DFT results

| Compound | Space group | System | observed | Functional | Remark | Result |
|---|---|---|---|---|---|---|
| monoclinic InTi2O5 | C2/m, No. 12 | - | - | revTPSS | - | V/N 13 Å^3/atom |
| rhombohedral KRb2TlCl6 | R-3, No. 148 | - | - | SG4 | doubtful | reciprocal of the direction-averaged inverse hole effective mass 2.708 mₑ |
| tetragonal CsNaLiNiO2 | I-4m2, No. 119 | - | - | DFT (r2SCAN) | - | mean density of states in a window of roughly ±0.2 eV centred on EF 0.812 states/eV per atom; near-EF spin polarization -100 %; largest local magnetic moment (spin contribution) 0.802 μB |
| monoclinic BaZnAs2O7 | P2_1/c, No. 14 | holes | - | r2SCAN + SOC | The holes are so heavy that they may hop rather than move in bands, which the calculation assumes | Seebeck coefficient S at T = 900 K and doping concentration 1e+18 cm⁻³ 820 μV K⁻¹; Seebeck coefficient S at T = 900 K and doping concentration 1e+19 cm⁻³ 622 μV K⁻¹; Seebeck coefficient S at T = 900 K and doping concentration 1e+20 cm⁻³ 423 μV K⁻¹; Seebeck coefficient S at T = 900 K and doping concentration 1e+21 cm⁻³ 224 μV K⁻¹ |
| TiSi on Si(001), with segregated Ba | - | - | - | r2SCAN with HSE06 band edges | this method failed its lab check | Ec − EF at the interface 0.35 eV; EF − Ev at the interface 0.77 eV |
| monoclinic TiPd4Cu | C2/m, No. 12 | - | - | DFT (r2SCAN) | - | imaginary part of the interband dielectric function at 3 eV 20; imaginary part of the interband dielectric function at 5 eV 5.8 |
| tetragonal HfMnAu4 | P4/mmm, No. 123 | - | - | DFT (r2SCAN) | - | shear modulus μ 44.8 GPa; Young's modulus 122 GPa; Poisson ratio 0.36; calculated density 16 g cm⁻³; B 148 GPa; universal anisotropy index A^U 2.8 |
| monoclinic PbTiO3 (lead titanate) | C2/c, No. 15 | O interstitial (O_i) | - | hybrid DFT (HSE06) | further charges may be stable | trap level Et − Ev (0/2-) 1.85 eV; trap depth Ec − Et (0/2-) 2.01 eV |
| monoclinic KYCuBr5 | C2/c, No. 15 | - | - | r2SCAN+rVV10 | - | CBM effective mass 1.00 mₑ |
| t-lanthanum vanadate | - | Mo replacing vanadium (Mo_V) | - | r2SCAN with HSE06 band edges | further charges may be stable | ZPL position for hole capture by a center of charge 0 3.61 eV; Franck–Condon relaxation energy on hole trapping by the 0 charge state 1.13 eV; avg. phonon energy (h⁺ capture at q = 0) 85 meV; HR factor S, lower limit (h⁺ capture, charge state 0) 13.4; classical nonradiative hole-trapping barrier (defect charge 0 before capture) 1.35 eV; vertical emission energy for radiative hole capture by the 0 state 2.47 eV |
| hexagonal GaTe | P63/mmc | - | GaTe (monoclinic, C2/m): Debye temperature = 158 K | r2SCAN+rVV10 | - | Pugh's ductility index (B/G) 1.54; vl 3.01 km/s; transverse sound velocity 1.78 km/s; vm 1.97 km/s; Debye temperature (ΘD) 188 K; minimum lattice contribution to the thermal conductivity 0.37 W m-1 K-1 |
| Mg3Ga8 | C2/m | - | - | DFT (r2SCAN) | - | lightness (L*) 93; a* value 0.00; b* coordinate in CIELAB colour space 0.00; C*ab 0.00 |
| (110) monoclinic AgCuIn2Te2Se2 surface | C2, No. 5 | Te-terminated, with In beneath, from the bulk band edges | - | r2SCAN+rVV10 | - | surface ionization potential 5.1 eV |
| tetragonal Sc3B2N5 | I-4m2, No. 119 | - | - | PET-MAD-S 1.6 (machine-learned potential) | - | V/N 10 Å^3/atom |
| orthorhombic Cu2ZnSiSe4 (copper zinc silicon selenide) | Pmn2_1, No. 31 | - | - | DFT (r2SCAN) | - | max. EO coefficient rij 2.94 pm/V; max. electro-optic FOM (n³r) 69.8 pm/V; maximum electro-optic figure of merit n³r/ε (ε along the field) 6.72 pm/V |
| tetragonal SrRuCuGe2 | I-4m2, No. 119 | - | - | DFT (r2SCAN) | - | average net Bader charge per Sr atom 1.39 e; average net Bader charge per Ru atom -0.52 e; average net Bader charge per Cu atom -0.07 e; average net Bader charge per Ge atom -0.40 e |